crystal; symmetry; system; method; median free path (heat carriers) [nm]; median speed (heat carriers) [km/s]; median lifetime (heat carriers) [ps]
SnCa2O4; Imma; 600 K; r2SCAN; 34; 3.4; 8.6